First-principles data

Within HSE06, the (110) surface of RbKCdO2 (space group I4mm) (5.6 Å film) is found to have an E_surf of 0.14 J/m2.